Simulation summary

## RhRu2V3 (space group P4/mmm)
r2SCAN+SOC results
spin-only saturation magnetization μ₀M_s: 0.50 T

## Rh3B (space group Cmcm)
r2SCAN+SOC results
spin-only saturation magnetization μ₀M_s: 0.33 T

## Fe2Ni5Cu (space group I4/mmm)
r2SCAN+SOC results
spin-only saturation magnetization μ₀M_s: 1.28 T

## CoFe3Sc2 (space group R-3m)
r2SCAN+SOC results
spin-only saturation magnetization μ₀M_s: 0.91 T

## VTiS4 (space group C2/m)
r2SCAN+SOC results
spin-only saturation magnetization μ₀M_s: 0.11 T

## Pt8PdCo2 (space group C2/m)
r2SCAN+SOC results
spin-only saturation magnetization μ₀M_s: 0.50 T

## MnCr3 (space group P4/mmm)
r2SCAN+SOC results
spin-only saturation magnetization μ₀M_s: 0.19 T

## CoV2Si (space group Ama2)
r2SCAN+SOC results
spin-only saturation magnetization μ₀M_s: 0.23 T